DFT results

Q: What does HSE06 give for ScSI (space group Pmmn)?
A: The calculated band gap is 2.64 eV.

Task: estimate the r2SCAN result for chalcopyrite silver selenogallate.
Answer: formation energy -0.54 eV per atom
In the lab, it shows a formation enthalpy of -239.4 kJ/mol (298 K, EMF).

Task: estimate the r2SCAN result for a F–Zr defect pair (F_O–Zr_Al) in alpha-aluminum(III) oxide (space group R3̄c, #167).
Answer: transition level above valence band (+2/+1) 4.70 eV, transition level above valence band (+1/0) 5.68 eV, transition level above valence band (0/-1) 5.84 eV and transition level above valence band (-1/-2) 6.35 eV

Q: What does r2SCAN give for ScAlB₂O₆ (space group R3̄, #148) (at 600 K)?
A: The lattice thermal conductivity is 10 W/(m K), the isotopically pure lattice thermal conductivity is 10 W/(m K), the lattice thermal conductivity in 100 nm grains is 7.9 W/(m K), the lattice thermal diffusivity is 2.6 mm²/s, the isochoric heat capacity is 3.87 MJ/(m³ K) and the heat capacity weighted anharmonic linewidth percent of frequency is 2.0.

Q: What does r2SCAN+rVV10 give for C10H6Cl4CuF2N2 (space group P-1)?
A: The formation energy is -0.29 eV per atom.

Q: What does HSE06 give for Cd₂GeSe₄ (101) (space group I4̄2m, #121) (10.5 Å film)?
A: The calculated smallest direct gap is 2.693 eV.

Q: What does r2SCAN give for In₂NbTi₃ (space group P4/mmm, #123)?
A: The interband ε2 (0.5 eV) is 49, the interband ε2 (0.75 eV) is 40, the interband ε2 (1 eV) is 35, the interband ε2 (1.25 eV) is 32, the interband ε2 (1.5 eV) is 29 and the interband ε2 (2 eV) is 22.

Q: What does r2SCAN with HSE06 band edges give for the Ta vacancy in M'-type lutetium orthotantalate (remark: further charges may be stable)?
A: The unpaired electrons (charge 0) is 1, the unpaired electrons (charge -1) is 2 and the unpaired electrons (charge -5) is 0.00.

Task: estimate the r2SCAN+rVV10, without spin-orbit coupling, averaged at 300 K result for HgZn2SbI3 (space group Pmm2).
Answer: mean hole mass 0.37 mₑ

Task: estimate the r2SCAN result for Ag₃RhMg₆ (space group P2₁/m, #11).
Answer: mean Bader basin volume (Mg) 6.7 Å³, mean Bader basin volume (Rh) 40.3 Å³ and mean Bader basin volume (Ag) 32.8 Å³

Q: What does r2SCAN + spin-orbit coupling give for CuC6N2H4SCl (space group Ima2)?
A: The valence spin splitting is 24 meV, the valence spin splitting coefficient α is 0.26 eV Å and the conduction spin splitting is 5 meV.

Q: What does r2SCAN give for ZnCdO₂ (space group P4̄m2, #115)?
A: The field gradient Vzz (O) is -1.97 ×10²¹ V/m², the field gradient's asymmetry (O) is 0.31, the quadrupole coupling size (O) is 1.22 MHz and the highest NQR line (O) is 0.360 MHz.

Q: What does r2SCAN give for Al₂Mo₅W (100) (space group P4̄m2, #115) (Mo₂Al-terminated, with Mo beneath)?
A: The work function is 4.64 eV.

Q: What does PBEsol give for LaOH (112̄0) (space group R3̄m, #166) (6.0 Å film)?
A: The surface electron affinity is 1.33 eV.

Task: estimate the r2SCAN result for Na2Ca2OsO6 (space group C2/m).
Answer: volume 14.0 Å³ per atom

Q: What does PET-OMat-S+D3(BJ) (machine-learned potential) give for LiCuGa2Se2S2 (space group C2) (-1.2% biaxial strain in the (010) plane)?
A: The energy relative to the unstrained cell is 1.370 meV/atom and the mean in-plane stress, positive in tension is -0.881 GPa.

Q: What does r2SCAN+rVV10 give for C30H35N3O4 (space group P1)?
A: The energy above hull is 176 meV/atom, the cohesive energy is 4.85 eV/atom and the density is 1.37 g/cm³.

Q: What does LDA give for BTe (space group P-3m1)?
A: The lowest optical phonon at the zone centre (negative if imaginary) is 92.19 cm⁻¹.

Q: What does r2SCAN give for Cr₁₁NiS₁₆ (space group P1̄, #2)?
A: The field gradient Vzz (Ni) is -2.62 ×10²¹ V/m², the field gradient's asymmetry (Ni) is 0.91, the quadrupole coupling size (Ni) is 10.3 MHz and the highest NQR line (Ni) is 5.80 MHz.

Task: estimate the r2SCAN result for monoclinic AlNbO4 (space group C2/m).
Answer: mean electron effective mass 1.53 electron masses

Q: What does HSE06 give for InScMnBr₆ (space group P312, #149)?
A: The calculated least direct gap is 3.04 eV.

Q: What does r2SCAN+rVV10 give for SnCd₂GeAs₄ (space group I4̄, #82)?
A: The bulk over shear modulus is 2.19, the longitudinal sound speed is 4.17 km/s, the transverse sound speed is 2.22 km/s, the mean sound speed is 2.48 km/s, the Debye temperature is 248 K and the minimum lattice thermal conductivity is 0.54 W/(m K).

Q: What does r2SCAN with the coupling to phonons give for SnRhZr (space group P6̄2c, #190)?
A: The Sommerfeld coefficient γ in r2SCAN is 4.33 mJ/(mol K²).

Task: estimate the r2SCAN+U result for CuCa₂TeO₆ (space group P2₁/c, #14).
Answer: formation energy -2.12 eV per atom

Task: estimate the r2SCAN result for Mg₆Sr₅Ba (space group Cmmm, #65).
Answer: mean Bader charge (Ba) 0.86 e, mean Bader charge (Sr) 1.14 e and mean Bader charge (Mg) -1.09 e

Q: What does r2SCAN give for Hf3TiSb2P2 (space group P3m1)?
A: The absorption of a small sphere in water (400 to 700 nm) is 12 μm²/μm³ and the absorption of a small sphere in water (700 to 1350 nm) is 5.9 μm²/μm³.

Q: What does r2SCAN+rVV10 give for TcKBrCl₆ (space group C2, #5)?
A: The electron density of states mass is 20 m_e, the effective density of conduction states at 300 K is 2.3e+21 per cm³, the distance to the next conduction band of its spin is 0.19 eV, the hole mass is 23 m_e, the hole density of states mass is 15 m_e and the effective density of valence states at 300 K is 1.5e+21 per cm³.

Task: estimate the r2SCAN result for CuZr₂B₂ (space group Cmmm, #65).
Answer: plasma frequency 4.20 eV, rms Fermi velocity 4.50 ×10⁵ m/s, resistivity times mean free path 13.6 ×10⁻¹⁶ Ω m², lowest plasma frequency 3.89 eV, highest plasma frequency 4.67 eV and resistivity times mean free path along best axis 11.2 ×10⁻¹⁶ Ω m²

Task: estimate the r2SCAN+U result for the (110) surface of V2SiO4 (space group Fd-3m) (ending in half a plane of V over O, from the bulk band edges).
Answer: surface ionization energy 4.51 eV

Task: estimate the r2SCAN result for SnGdO (space group P4/nmm, #129).
Answer: density of states within about 0.2 eV of the Fermi level 0.203 states/eV per atom, spin polarisation near the Fermi level 3.29 % and largest spin moment on one atom 6.850 μB

Q: What does r2SCAN+rVV10 with HSE06 band edges give for the Cr₂O₃ (0001) [R3̄c]/CuI (0001)A [P6₃mc] interface?
A: The valence offset (film less substrate) is -1.26 eV and the conduction offset (film less substrate) is 0.695 eV.

Task: estimate the r2SCAN+U result for IrCoSr₂O₆ (space group P1̄, #2).
Answer: electrons per atom (filled shells, Co 3d) 7.1, band centre from the valence band top (filled shells, Co 3d) -3.14 eV, electrons per atom (filled shells, Ir 5d) 6.1, band centre from the valence band top (filled shells, Ir 5d) -5.20 eV, electrons per atom (filled shells, O 2p) 5.1 and band centre from the valence band top (filled shells, O 2p) -3.08 eV